DFT results

Fe4N (P-43m) by r²SCAN (remark: another spin order may be lower) -> net moment per formula unit 10.26 μB
Mn₂CuCoSe₄ (No. 111) by r²SCAN (remark: doubtful: it relaxed to a cell whose proportions differ from the given one's by over 8%; another spin order may be lower) -> magnetic moment per formula unit 12.0 μB
molybdenum tetrafluoride (No. 69) by r2SCAN+U -> magnetic moment 0.00 μB/formula unit
Y₂CI₂ (No. 164) by r2SCAN+D4 -> net moment per formula unit 0.00 μB
RbLiCd₂Bi₂ (No. 164) by PBEsol -> magnetic moment 0.00 μB per formula unit
RuRhCo6 (Pmm2) by r²SCAN (remark: another spin order may be lower) -> magnetic moment per formula unit 11.43 μB
BaAuBi (No. 187) by r2SCAN+rVV10 -> total spin moment 0.00 μB per formula unit
BeAl31As32 (P-43m) by r²SCAN -> total spin moment per formula unit 0.00 μB
AgCeCu₂ (No. 194) by PBEsol (remark: another spin order may be lower) -> total magnetic moment per formula unit 0.6 μB
L12 PtNi₃ by PBE -> total spin moment per formula unit 2.38 μB
Nowotny phase Mo₅Si₃C by r²SCAN -> total spin moment per formula unit 0.00 μB
Ba₂Pd(AsO₄)₂ (No. 12) by r²SCAN -> total moment μ_tot 0.00 μB per formula unit
CsAg2TeCl (I4mm) by r²SCAN -> net magnetic moment 0.00 μB/formula unit
FeHg2Ga (P42/mnm) by PBE -> total spin moment 0.00 μB/formula unit
LuHfB₈ (No. 65) by r²SCAN -> net moment 0.00 μB/formula unit
NpIn₃ (No. 221) by optPBE-vdW -> total spin moment 0.00 μB/formula unit